Computed values

Formula, Space group, Method, B0 [GPa]
Ca4FeAl5Si6O24(OH)2, #6, r2SCAN+U, 127
TiFe2Ni4Zn2Al3, P-3m1, r²SCAN, 138